DFT results

Cu₃W₄ (space group P6/mmm, #191) by GGA-PBEsol -> mean atomic volume 13.7 Å³ per atom
Sn₃SbO₄F₃ (space group R3, #146) by vdW-DF2 -> ΔE_f -1.88 eV atom⁻¹
Hf₅Lu₇K₆CsO₂₄ (space group C2/m, #12) by r²SCAN -> total magnetic moment per atom 0.00 Bohr magnetons per atom
WP₄ (space group C2/c, #15) by r²SCAN -> stiffness coefficient c44 66.0 GPa, stiffness coefficient c55 85.6 GPa, stiffness coefficient c66 173 GPa, stiffness coefficient c15 13.6 GPa, stiffness coefficient c25 -13.8 GPa, stiffness coefficient c35 30.4 GPa